First-principles data

Bi(TeO3)F [Pca21, No. 29] / r2SCAN shifted to the HSE06 gap / RI (long-wavelength limit): 2.12 / high-frequency dielectric constant: 4.51 / real part of the complex refractive index at 589 nm: 2.19 / long-wavelength birefringence: 0.081 / birefringence at 589 nm: 0.092 / Abbe number: 25